Simulation summary

At the r²SCAN level, Mg10Ag3Au3 in P-62m, no. 189 shows a hyperbolic bandwidth of 0.00 eV and an avg. Im ε_inter for λ from 800 to 2500 nm of 70. According to r²SCAN, Hf3Cu in P4/mmm, no. 123 has a hyperbolic bandwidth of 0.00 eV and an avg. Im ε_inter for λ from 800 to 2500 nm of 46. According to r²SCAN, Sc2HfTaC4 in P2/m, no. 10 has a hyperbolic bandwidth of 0.00 eV and an avg. Im ε_inter for λ from 800 to 2500 nm of 26. At the r²SCAN level, V4IrGaC2 in P-6m2, no. 187 shows a hyperbolic bandwidth of 0.00 eV and an avg. Im ε_inter for λ from 800 to 2500 nm of 48. At the r²SCAN level, LaRh2GeN in Cmcm, no. 63 shows a hyperbolic bandwidth of 0.00 eV and an avg. Im ε_inter for λ from 800 to 2500 nm of 38. According to r²SCAN, SrMgCu2 in Pmmn, no. 59 has a hyperbolic bandwidth of 0.00 eV and an avg. Im ε_inter for λ from 800 to 2500 nm of 25. According to r²SCAN, Sc5SbS4 in Immm, no. 71 has a hyperbolic bandwidth of 0.00 eV and an avg. Im ε_inter for λ from 800 to 2500 nm of 14. According to r²SCAN, IrPt3Zn4 in P4/mmm, no. 123 has a hyperbolic bandwidth of 0.00 eV and an avg. Im ε_inter for λ from 800 to 2500 nm of 27. At the r²SCAN level, La3NiPd3 in Imm2, no. 44 shows a hyperbolic bandwidth of 0.00 eV and an avg. Im ε_inter for λ from 800 to 2500 nm of 30. According to r2SCAN+rVV10, AcSbS in P4/nmm, no. 129 has a hyperbolic bandwidth of 0.97 eV and an avg. Im ε_inter for λ from 800 to 2500 nm of 6.2. At the r²SCAN level, Sc4Pt3Zn in R-3m, no. 166 shows a hyperbolic bandwidth of 0.00 eV and an avg. Im ε_inter for λ from 800 to 2500 nm of 28. According to r²SCAN, YRh2In5 in Immm, no. 71 has a hyperbolic bandwidth of 0.00 eV and an avg. Im ε_inter for λ from 800 to 2500 nm of 38. At the r2SCAN+rVV10 level, MgRh2Bi4 in R-3m, no. 166 shows a hyperbolic bandwidth of 0.00 eV and an avg. Im ε_inter for λ from 800 to 2500 nm of 44.